compound	space group	system	method	surface ionization potential (IP) [eV]
Cs$_3$AlAs$_2$ (cesium aluminum arsenide)	No. 14	(10$\bar{1}$)-oriented surface, top layer Cs, then Cs and 2 Cs, from the bulk band edges	DFT-HSE06	2.12
Ta$_2$Co$_2$AlSb (tantalum cobalt aluminum antimonide)	No. 122	(101)-oriented surface, top layer TaSb, then Co and TaAl, from the bulk band edges	DFT-r2SCAN	4.69
NiV$_4$S$_8$ (nickel vanadium sulfide)	No. 12	(20$\bar{1}$)-oriented surface, top layer a half-occupied layer of Ni, then S, 2 S, S and 3 V, from the bulk band edges	DFT-r2SCAN	5.41
ordered CdTe$_{0.5}$S$_{0.5}$(11$\bar{2}$0)	No. 160	-	r2SCAN+rVV10	5.53
MgNiMnF$_6$ (magnesium nickel manganese fluoride)	No. 113	(110)-oriented surface	r2SCAN+U	6.77
YSc5N6	C2/m	(111) surface, ending in YScN2 over Sc2N2, from the bulk band edges	DFT-r2SCAN	3.16
ordered K$_{0.8}$Na$_{0.2}$At(11$\bar{2}$0)	No. 166	5.0 Å film	DFT-r2SCAN	5.56
BaMgH$_4$ (barium magnesium hydride)	No. 63	(110)-oriented surface, 7.9 Å film	DFT-PBEsol	3.30
SrNi$_2$ZnF$_8$ (strontium nickel zinc fluoride)	No. 65	(010)-oriented surface, 10.5 Å film	DFT-PBEsol	5.60
LaPS(100)	No. 62	top layer P, then LaS, from the bulk band edges	DFT-HSE06	4.24
InPO$_4$(100)	No. 82	7.8 Å film	HSE12s	9.88
LiPN2	I-42d	(101) surface, ending in half a plane of N over Li, from the bulk band edges	DFT-HSE06	6.15